rubidium fluoride (100) grown on cesium fluoride (100) | r²SCAN+rVV10 | work of separation 0.191 J/m² | shortest distance across 3.08 Å | interface dipole 0.408 eV
Tl2OsCl4F2 (C2/m) | r²SCAN+rVV10 | hole mass (along b) 3.6 m_e | hole mass (at 15° from a) 5.0 m_e | hole mass (at 15° from the normal to the ab plane) 26 m_e